Calculated properties

a learned potential, harmonic, at constant volume, on a structure that the potential relaxed and DFT didn't gives Y2ScN3 in P-3m1 a MLIP harmonic C_V(298 K) of 120.0 J/(mol K).
r2SCAN meta-GGA predicts that cubic Gd₂Ti₂O₇ in Fd3̄m, cubic has a C_V,m at 50 K of 43 J/(mol K), a C_V,m at 100 K of 94 J/(mol K), a C_V,m at 200 K of 174 J/(mol K), a C_V,m at 298 K of 216 J/(mol K), a C_V,m at 600 K of 256 J/(mol K) and a C_V,m at 1000 K of 267 J/(mol K).
PBEsol+DMFT predicts that tetragonal NbPt₃ in P4/mmm, tetragonal has a Sommerfeld coefficient γ of 7.836 mJ/(mol K²).
r2SCAN+rVV10 gives a-Si₁₉.₁Al₁₁B₃.₇Ba₂.₉O₆₃.₂ (remark: a learned potential made the glass) a vibrational entropy at 300 K of 1.83 k_B per atom and a zero point energy E_ZP of 99.4 meV/atom.